CoYSi₃ (space group I4mm) by r²SCAN → mean Bader basin volume (Y) 14.3 Å³, mean Bader basin volume (Co) 15.3 Å³, mean Bader basin volume (Si) 15.9 Å³